Simulation summary

Crystal & Space group & Functional & Result \\
\hline
tetragonal LaRu$_2$Zn$_2$C & P4/mmm & r²SCAN & quadrupole coupling size (Ru) 97.9 MHz; highest NQR line (Ru) 28.4 MHz; field gradient Vzz (Zn) -4.94 ×10²¹ V/m²; field gradient's asymmetry (Zn) 0.00; quadrupole coupling size (Zn) 14.6 MHz; highest NQR line (Zn) 4.37 MHz \\
Li2InI3 & C2/m & r2SCAN+rVV10 & energy above hull 49 meV/atom; cohesive energy 2.74 eV/atom; density 4.01 g/cm³; formation energy with spin-orbit coupling -1.019 eV/atom \\
orthorhombic Hf$_2$Zn$_3$ & Cmcm & r²SCAN & reflectance (450 nm) 41 %; reflectance (550 nm) 42 %; reflectance (633 nm) 48 %; reflectance (650 nm) 50 % \\
hexagonal ZrPt$_3$Al$_2$ & P6$_3$/mmc & r²SCAN & states at the Fermi level 0.35 per eV per atom \\